DFT results

Task: estimate the r2SCAN+rVV10 with HSE06 band edges result for a ScAl3(110)/c-BN(110) stack (remark: this method failed a lab check: a barrier's change between two metals on one substrate).
Answer: electron Schottky barrier 2.48 eV and hole Schottky barrier 3.31 eV

Task: estimate the r2SCAN+rVV10 with HSE06 band edges result for Pnma Ni2Si(101) on P63/mmc MnTe(0001) (remark: this method failed a lab check: a barrier's change between two metals on one substrate).
Answer: electron Schottky barrier 0.99 eV and hole Schottky barrier 0.07 eV

Q: What does r2SCAN with HSE06 band edges give for the NbSi2/c-BN(001) metal-semiconductor junction (remark: this method failed its lab check)?
A: The electron Schottky barrier is 3.14 eV and the hole Schottky barrier is 2.64 eV.

Q: What does r2SCAN with HSE06 band edges give for the SrGe/O-terminated diamond(001) metal-semiconductor junction (remark: this method failed its lab check)?
A: The electron Schottky barrier is 3.62 eV and the hole Schottky barrier is 1.68 eV.

Q: What does r2SCAN+rVV10 with HSE06 band edges give for a V2GaC(0001)/As2Te3(100) stack (remark: this method failed a lab check: a barrier's change between two metals on one substrate)?
A: The electron Schottky barrier is 0.04 eV and the hole Schottky barrier is 0.63 eV.

Q: What does r2SCAN+rVV10 with HSE06 band edges give for a Hf3Si2(111)/AlN(10-10) stack (remark: this method failed a lab check: a barrier's change between two metals on one substrate)?
A: The electron Schottky barrier is 2.11 eV and the hole Schottky barrier is 3.53 eV.

Task: estimate the r2SCAN with HSE06 band edges result for PtZn on AlN(0001) (remark: this method failed its lab check).
Answer: electron Schottky barrier 3.27 eV and hole Schottky barrier 2.33 eV

Q: What does r2SCAN with HSE06 band edges give for the Y/GaN(10-10) metal-semiconductor junction (remark: this method failed its lab check)?
A: The electron Schottky barrier is 0.44 eV and the hole Schottky barrier is 2.71 eV.

Q: What does r2SCAN+rVV10 with HSE06 band edges give for an Au(110)/Te2O5(100) stack, fit 4 (remark: this method failed a lab check: a barrier's change between two metals on one substrate)?
A: The electron Schottky barrier is 1.19 eV and the hole Schottky barrier is 2.14 eV.

Q: What does r2SCAN with HSE06 band edges give for V3B2 on ZnO(000-1) (remark: this method failed its lab check)?
A: The electron Schottky barrier is 0.13 eV and the hole Schottky barrier is 2.37 eV.

Q: What does r2SCAN+rVV10 with HSE06 band edges give for the Cu(111)–Ga2O3(100) (β-gallia type) interface?
A: The electron Schottky barrier is 0.61 eV.
As measured, Cu on Ga2O3 (β) has a Schottky barrier for electrons of 1.13 eV (n-type, doping 5-8E18 per cm3, e-beam evaporated contact, ideality factor 1.53, I-V).

Q: What does r2SCAN with HSE06 band edges give for the TiRh3/AlN(10-10) metal-semiconductor junction (remark: this method failed its lab check)?
A: The electron Schottky barrier is 2.89 eV and the hole Schottky barrier is 2.72 eV.

Task: estimate the r2SCAN with HSE06 band edges result for the ZrSi/CdSe(10-10) metal-semiconductor junction (remark: this method failed a lab check: a barrier's change between two contacts on one III–V crystal; this method failed a lab check: a barrier's change between two nitrides or other such compounds on Si or Ge).
Answer: electron Schottky barrier -0.29 eV and hole Schottky barrier 1.70 eV

Q: What does r2SCAN+rVV10 with HSE06 band edges give for a Nb(110)/BaZrO3(100) stack (remark: this method failed a lab check: a barrier's change between two metals on one substrate)?
A: The electron Schottky barrier is 0.809 eV and the hole Schottky barrier is 3.87 eV.

Q: What does r2SCAN with HSE06 band edges give for the TiSi2/Si(111) metal-semiconductor junction, with Ir segregated at the interface (remark: this method failed its lab check)?
A: The electron Schottky barrier is 0.54 eV and the hole Schottky barrier is 0.58 eV.

Task: estimate the r2SCAN with HSE06 band edges result for the LaRh2/AlGaN2(10-10) metal-semiconductor junction (remark: this method failed its lab check).
Answer: electron Schottky barrier 2.55 eV and hole Schottky barrier 1.63 eV